DFT results

Formula; Method; Remark; Cahill-Pohl minimum thermal conductivity at 300 K [W/(m K)]; Cahill-Pohl minimum thermal conductivity at high temperature [W/(m K)]; Longitudinal speed of sound [km/s]; Transverse speed of sound [km/s]
amorphous Ti0.53Al0.47Ox; r²SCAN+rVV10; a learned potential made the glass; 1.3; 1.7; 7.18; 3.83
amorphous Zn0.34In0.3Zr0.25Ga0.11Ox; r²SCAN+rVV10; a learned potential made the glass; 0.96; 1.1; 5.37; 2.63
amorphous Ge–Si–Te (50 at.% Ge, 11 at.% Si and 39 at.% Te); r²SCAN+rVV10; "a learned potential made the glass; its conductivities tend to be high"; 0.38; 0.39; 3.08; 1.73
amorphous Sb–Se–S (11 at.% Sb, 82 at.% Se and 7 at.% S); r²SCAN+rVV10; "a learned potential made the glass; its conductivities tend to be high"; 0.24; 0.25; 2.08; 1.12
amorphous hafnium titanium zirconium oxide (Ti/(Hf+Ti+Zr) = 0.09, Zr/(Hf+Ti+Zr) = 0.08); r²SCAN+rVV10; a learned potential made the glass; 0.94; 1.0; 4.93; 2.55
amorphous Al63Mg21Zr16 oxide; r²SCAN+rVV10; a learned potential made the glass; 1.3; 1.7; 7.17; 3.97
amorphous Si81H19 at 2.246 g/cm³; r²SCAN+rVV10; a learned potential made the glass; 1.1; 1.3; 7.26; 4.10
amorphous Ga0.29In0.29Si0.29Zn0.13Ox; r²SCAN+rVV10; a learned potential made the glass; 0.96; 1.1; 5.13; 2.66
amorphous Hf0.73La0.21Ti0.06Ox; r²SCAN+rVV10; a learned potential made the glass; 0.87; 0.96; 4.73; 2.44
amorphous Zn0.54Mg0.27Al0.19Ox; r²SCAN+rVV10; a learned potential made the glass; 1.1; 1.3; 5.84; 2.99
amorphous Hf0.63La0.37Ox; r²SCAN+rVV10; a learned potential made the glass; 0.80; 0.88; 4.55; 2.30
amorphous Si-Al-O-N (cation ratio Si:Al = 74:26, N/(N+O) = 0.37); r²SCAN+rVV10; a learned potential made the glass; 1.4; 1.8; 7.87; 4.55